formula & space group & theory & net magnetic moment [μB/formula unit] \\
\hline
SrNaRbBr$_4$ & Imma, #74 & r²SCAN & 0.00 \\
Na3AlZrBr10 & R3m & r²SCAN & 0.00 \\
InScS$_2$ & P6$_3$/mmc, #194 & HSE06 & 0.00 \\
barium imide & I4mm, #107 & r²SCAN+rVV10 & 0.00 \\